Zn4Sb2S in P4/mmm by PBEsol → unit-cell volume 154.0 Å³, number of formula units Z 1
B2O3 in R-3c by r2SCAN → unit cell volume (hexagonal axes) 1187 Å³, number of formula units Z 18
NiZnSb in F-43m by MACE-MPA-0 (machine-learned potential) → cell volume V 212.9 Å³, number of formula units Z 4
MgCuZn2 in Cmmm by PBEsol (remark: doubtful: it relaxed to a cell whose proportions differ from the given one's by over 8%) → conventional cell volume (Z = 2) 114.9 Å³
CaLaPdAg in Pm by HSE06 → unit cell volume (Z = 1) 106.5 Å³
Na3Ag3Sb2 in R-3m by PBEsol → volume of the conventional unit cell (hexagonal axes) 599.1 Å³, number of atoms in the cell 24, volume per atom 24.96 Å³
Pd in Im-3m by WC → cell volume V 29.61 Å³, number of atoms in the cell 2
Au3InBi4 in P-3m1 by PET-MAD-S 1.6 (machine-learned potential) → conventional cell volume 434.0 Å³, number of atoms in the cell 16
Hf3N4 in R-3m by r2SCAN+D3(BJ) → unit cell volume (hexagonal axes) 249.6 Å³, number of formula units Z 3
CaLaPd2Pb2 in P-3m1 by HISS → unit cell volume (6 atoms) 146.1 Å³, volume per atom 24.34 Å³
AgBi2Te4 in R-3m by r2SCAN+rVV10 → cell volume (hexagonal axes) 653.9 Å³, number of formula units Z 3
LiPd7 in Fm-3m by PBE → unit cell volume (32 atoms) 479.6 Å³
In2GaSb3 in Cc by PBE → unit cell volume 820.9 Å³, number of atoms in the cell 24, volume per atom 34.20 Å³
BaAlBO4 in R3 by r2SCAN → unit cell volume (hexagonal axes) 283.7 Å³, number of atoms in the cell 21, volume per atom 13.51 Å³
ZnGeN2 in R3m by revPBE → volume of the unit cell (hexagonal axes, Z = 3) 146.7 Å³
TaW in Fd-3m by r2SCAN → conventional cell volume (Z = 8) 268.2 Å³, volume per atom 16.76 Å³
Sc2Mo3Zn in P6_3/mmc by PBE → volume of the unit cell 214.4 Å³, number of formula units Z 2
Y2Sc3Rh2 in C2/m by r2SCAN → unit-cell volume (Z = 2) 321.7 Å³, volume per atom 22.98 Å³
SnPtS2Se2 in Cm by rVV10 → volume of the unit cell (Z = 2) 277.4 Å³
CaLaMgH7 in I4mm by r2SCAN → unit cell volume 217.4 Å³, number of atoms in the cell 20
O1-NiO2 by LDA+U → unit cell volume (3 atoms) 26.99 Å³, volume per atom 8.998 Å³
RbBe2(BO3)F2 in R-3c by r2SCAN → volume of the conventional unit cell (hexagonal axes) 674.5 Å³, number of atoms in the cell 54
TiNbCo6 in P-6m2 by MACE-MPA-0 (machine-learned potential) → unit cell volume 96.55 Å³, number of formula units Z 1, volume per atom 12.07 Å³
La2Co3Cu3 in Pmmm by LDA → cell volume (Z = 1) 116.1 Å³, volume per atom 14.51 Å³